First-principles data

Q: What does r2SCAN+rVV10 give for Sr5SnSe6 (strontium tin selenide) (C2/m)?
A: The ΔE(VB1–VB2) is 0.64 eV.

Q: What does r2SCAN meta-GGA give for Nd2Hf2O5S2 (I4/mmm)?
A: The ΔE(VB1–VB2) is 0.00 eV.

Q: What does r2SCAN+rVV10 give for Cs6MgBr8 (Fm-3m)?
A: The ΔE(VB1–VB2) is 0.00 eV.

Task: estimate the r2SCAN meta-GGA result for RbTlGeO2S (P-1).
Answer: ΔE(VB1–VB2) 0.18 eV

Q: What does r2SCAN+rVV10 give for GaS (gallium sulfide) (R3m)?
A: The ΔE(VB1–VB2) is 1.45 eV.

Task: estimate the r2SCAN meta-GGA result for α-Zr2O(PO4)2 (C2/m).
Answer: ΔE(VB1–VB2) 0.00 eV

Task: estimate the r2SCAN meta-GGA result for YScO3 (yttrium scandium oxide) (Imma).
Answer: ΔE(VB1–VB2) 0.48 eV

Q: What does r2SCAN+rVV10 give for C12H7Cl3 (Cc)?
A: The ΔE(VB1–VB2) is 0.00 eV.

Task: estimate the r2SCAN+rVV10 result for C14H8N6S2 (P-1).
Answer: ΔE(VB1–VB2) 0.08 eV

Task: estimate the r2SCAN meta-GGA result for Ti2Pd2GaSb (titanium palladium gallium antimonide) (I-42d).
Answer: ΔE(VB1–VB2) 0.00 eV

Task: estimate the r2SCAN meta-GGA result for intermetallic NbCoSn (F-43m).
Answer: ΔE(VB1–VB2) 0.00 eV

Task: estimate the r2SCAN+rVV10 result for Rb3Y2ScSe6 (rubidium yttrium scandium selenide) (C2/m).
Answer: ΔE(VB1–VB2) 0.00 eV